Computed values

At the DD-RSH-CAM level, orthorhombic SmAlO3 in Pnma (remark: 4f levels left out) shows a computed energy gap of 7.46 eV.
At the r²SCAN level, orthorhombic La3Zn4In4 in Immm shows an average volume of lanthanum atoms by Bader partitioning of 25.0 Å^3, an average volume of zinc atoms by Bader partitioning of 21.8 Å^3 and an average volume of indium atoms by Bader partitioning of 26.3 Å^3.